DFT results

When LiNbIrAl (P-42m) is calculated with HISS (remark: doubtful: it includes the strain energy of another functional's geometry), the total-energy difference E − E(ordered F-43m) is 138.1 meV per atom.